{"compound": "TiRuAl2", "space_group": "Fm-3m", "method": "PBEsol", "volume of the unit cell [Å³]": 228.9, "number of atoms in the cell": 16}
{"compound": "AgGaI4", "space_group": "I-4", "method": "LDA", "volume of the unit cell [Å³]": 423.1, "number of atoms in the cell": 12}
{"compound": "DyCuPb", "space_group": "F-43m", "method": "PBEsol", "volume of the unit cell [Å³]": 274.3, "number of atoms in the cell": 12}
{"compound": "NbWS4", "space_group": "P-3m1", "method": "LDA", "volume of the unit cell (12 atoms) [Å³]": 211.0, "volume per atom [Å³]": 17.58}
{"compound": "ordered Sr0.25Ca0.75Ag2", "space_group": "C2", "method": "r²SCAN", "volume of the unit cell [Å³]": 568.8, "number of atoms in the cell": 24}
{"compound": "SrCdF4", "space_group": "I41/a", "method": "PBEsol", "volume of the unit cell (24 atoms) [Å³]": 350.6}
{"compound": "IrCu3Al8", "space_group": "C2", "method": "MACE-MPA-0 (machine-learned potential)", "volume of the unit cell (Z = 2) [Å³]": 363.9, "volume per atom [Å³]": 15.16}
{"compound": "Er2Ni21B6", "space_group": "Fm-3m", "method": "r²SCAN", "volume of the unit cell [Å³]": 1174, "number of atoms in the cell": 116}
{"compound": "Sr2IrO4", "space_group": "I4/mmm", "method": "MACE-MPA-0 (machine-learned potential)", "volume of the unit cell (Z = 2) [Å³]": 199.6, "volume per atom [Å³]": 14.25}
{"compound": "PSCl", "space_group": "Cc", "method": "r²SCAN+D4", "volume of the unit cell [Å³]": 328.8, "number of atoms in the cell": 12}
{"compound": "RhPt2CuNi4", "space_group": "I4/mmm", "method": "r²SCAN", "volume of the unit cell [Å³]": 199.3, "number of atoms in the cell": 16}
{"compound": "Na2Li3Mn3O8", "space_group": "P2/m", "method": "r²SCAN+U", "volume of the unit cell (16 atoms) [Å³]": 161.0, "volume per atom [Å³]": 10.06}
{"compound": "theta-CuAl2", "space_group": "I4/mcm", "method": "rev-vdW-DF2", "volume of the unit cell [Å³]": 177.5, "number of formula units Z": 4}
{"compound": "RuCu5", "space_group": "P4/mmm", "method": "BEEF-vdW", "volume of the unit cell (6 atoms) [Å³]": 75.68}
{"compound": "Ta3WAs4", "space_group": "Cc", "method": "PBEsol", "volume of the unit cell (32 atoms) [Å³]": 545.6}
{"compound": "Mg3CdO4", "space_group": "P-43m", "method": "SevenNet-l3i5+D3(BJ) (machine-learned potential)", "volume of the unit cell [Å³]": 104.4, "number of formula units Z": 1}
{"compound": "Ba3Se2Te", "space_group": "P-3m1", "method": "LDA", "volume of the unit cell (6 atoms) [Å³]": 216.3}
{"compound": "cubic perovskite BaIrO3", "method": "MS2", "volume of the unit cell [Å³]": 64.85, "number of atoms in the cell": 5}
{"compound": "CaGeSeO6", "space_group": "P312", "method": "LDA", "volume of the unit cell [Å³]": 102.2, "number of formula units Z": 1, "volume per atom [Å³]": 11.35}
{"compound": "Fe2PdB2", "space_group": "P4/mbm", "method": "SevenNet-l3i5 (machine-learned potential)", "volume of the unit cell (Z = 2) [Å³]": 98.55, "volume per atom [Å³]": 9.855}
{"compound": "Cu8InSn3S12", "space_group": "P1", "method": "B3LYP", "volume of the unit cell [Å³]": 513.4, "number of formula units Z": 1}
{"compound": "In2GaN3", "space_group": "P-4m2", "method": "HSE06", "volume of the unit cell (12 atoms) [Å³]": 168.0, "volume per atom [Å³]": 14.00}
{"compound": "GeSi5", "space_group": "P2/c", "method": "PET-OMat-S (machine-learned potential)", "volume of the unit cell [Å³]": 250.6, "number of formula units Z": 2}
{"compound": "Ga4Al2PSb5", "space_group": "P3m1", "method": "r²SCAN", "volume of the unit cell [Å³]": 329.5, "number of formula units Z": 1}